Simulation summary

r²SCAN+rVV10 gives RbGa2I8 (space group C2/m) a quadrupole coupling size (Ga) of 16.9 MHz and a highest NQR line (Ga) of 8.50 MHz. r²SCAN+U gives orthorhombic CuMo₃O₁₀·H₂O (space group Pnma, No. 62) a quadrupole coupling size (H) of 0.259 MHz and a highest NQR line (H) of 0.202 MHz. DFT-r2SCAN gives Ti2Ru5AlB2 (space group P4/mbm) a quadrupole coupling size (Al) of 2.32 MHz, a highest NQR line (Al) of 0.696 MHz, a field gradient Vzz (B) of 0.17 ×10²¹ V/m², a field gradient's asymmetry (B) of 0.17, a quadrupole coupling size (B) of 0.169 MHz and a highest NQR line (B) of 0.085 MHz. r²SCAN+rVV10 gives trigonal YSrRbCl₆ (space group P3̄1c, No. 163) a quadrupole coupling size (Cl) of 6.10 MHz and a highest NQR line (Cl) of 3.38 MHz. DFT-r2SCAN predicts that tetragonal Cr₂TiB₂ (space group I4/mmm, No. 139) has a quadrupole coupling size (Cr) of 4.16 MHz, a highest NQR line (Cr) of 2.08 MHz, a field gradient Vzz (B) of -0.54 ×10²¹ V/m², a field gradient's asymmetry (B) of 0.00, a quadrupole coupling size (B) of 0.527 MHz and a highest NQR line (B) of 0.263 MHz. DFT-r2SCAN predicts that orthorhombic GaZnAg₂Cu (space group Imm2, No. 44) has a quadrupole coupling size (Zn) of 17.8 MHz, a highest NQR line (Zn) of 5.24 MHz, a field gradient Vzz (Ga) of 7.29 ×10²¹ V/m², a field gradient's asymmetry (Ga) of 0.49, a quadrupole coupling size (Ga) of 30.1 MHz and a highest NQR line (Ga) of 15.7 MHz. DFT-r2SCAN gives orthorhombic Zn₂Zr₂Mg (space group Cmmm, No. 65) a quadrupole coupling size (Zr) of 38.9 MHz, a highest NQR line (Zr) of 11.6 MHz, a field gradient Vzz (Zn) of 4.49 ×10²¹ V/m², a field gradient's asymmetry (Zn) of 0.34, a quadrupole coupling size (Zn) of 13.3 MHz and a highest NQR line (Zn) of 3.89 MHz. r²SCAN+U predicts that orthorhombic HfMnSb₂O₈ (space group Cmmm, No. 65) has a quadrupole coupling size (Hf) of 1831 MHz, a highest NQR line (Hf) of 392 MHz, a field gradient Vzz (Sb) of 12.1 ×10²¹ V/m², a field gradient's asymmetry (Sb) of 0.93, a quadrupole coupling size (Sb) of 159 MHz and a highest NQR line (Sb) of 42.6 MHz. DFT-r2SCAN predicts that orthorhombic Cu₂RbH₃ (space group Cmcm, No. 63) has a quadrupole coupling size (Cu) of 39.6 MHz and a highest NQR line (Cu) of 22.8 MHz. DFT-r2SCAN predicts that ScMn2Co9 (space group R-3m) has a quadrupole coupling size (Mn) of 5.54 MHz and a highest NQR line (Mn) of 1.66 MHz. DFT-r2SCAN predicts that hexagonal GaCoZr (space group P6̄2m, No. 189) has a quadrupole coupling size (Ga) of 15.3 MHz and a highest NQR line (Ga) of 7.78 MHz. r²SCAN+rVV10 predicts that triclinic Sn₂BiCsBr₈ (space group P1̄, No. 2) has a quadrupole coupling size (Bi) of 144 MHz, a highest NQR line (Bi) of 23.4 MHz, a field gradient Vzz (Sn) of -13.3 ×10²¹ V/m² and a field gradient's asymmetry (Sn) of 0.37. DFT-r2SCAN predicts that tetragonal PtSrGe₂Si (space group I4mm, No. 107) has a quadrupole coupling size (Ge) of 47.6 MHz, a highest NQR line (Ge) of 7.73 MHz, a field gradient Vzz (Si) of -3.59 ×10²¹ V/m² and a field gradient's asymmetry (Si) of 0.00. DFT-r2SCAN gives trigonal TaSrTeO₆ (space group P3̄1c, No. 163) a quadrupole coupling size (O) of 4.81 MHz and a highest NQR line (O) of 1.43 MHz. r²SCAN+rVV10 gives monoclinic CuRbCl₄ (space group P2₁/c, No. 14) a quadrupole coupling size (Cu) of 66.3 MHz and a highest NQR line (Cu) of 33.2 MHz. r²SCAN+rVV10 gives monoclinic AgNaRbSb (space group P2₁/m, No. 11) a quadrupole coupling size (Sb) of 104 MHz and a highest NQR line (Sb) of 27.7 MHz. DFT-r2SCAN gives orthorhombic Sc₅Sb₂As₂ (space group Cmce, No. 64) a quadrupole coupling size (As) of 8.67 MHz and a highest NQR line (As) of 4.49 MHz. r²SCAN+rVV10 gives tetragonal Bi₂ZnCa (space group I4/mmm, No. 139) a quadrupole coupling size (Zn) of 4.35 MHz and a highest NQR line (Zn) of 1.31 MHz. DFT-r2SCAN predicts that monoclinic Al₃Ga₂Ba₂ (space group C2/m, No. 12) has a quadrupole coupling size (Ga) of 31.9 MHz and a highest NQR line (Ga) of 16.0 MHz. r²SCAN+rVV10 gives tetragonal La₅GeBi₄ (space group I4/m, No. 87) a quadrupole coupling size (Bi) of 57.0 MHz and a highest NQR line (Bi) of 9.49 MHz. DFT-r2SCAN predicts that MnFe2GaN (space group C2/m) has a quadrupole coupling size (N) of 0.410 MHz and a highest NQR line (N) of 0.403 MHz. DFT-r2SCAN predicts that orthorhombic RuCoSi (space group Pnma, No. 62) has a quadrupole coupling size (Ru) of 62.2 MHz, a highest NQR line (Ru) of 18.0 MHz, a field gradient Vzz (Si) of -1.98 ×10²¹ V/m² and a field gradient's asymmetry (Si) of 0.95. DFT-r2SCAN predicts that triclinic SmKHP₃O₁₀ (space group P1̄, No. 2) has a quadrupole coupling size (H) of 0.161 MHz and a highest NQR line (H) of 0.126 MHz. DFT-r2SCAN predicts that hexagonal RuHfSi (space group P6̄2m, No. 189) has a quadrupole coupling size (Ru) of 38.6 MHz and a highest NQR line (Ru) of 11.5 MHz.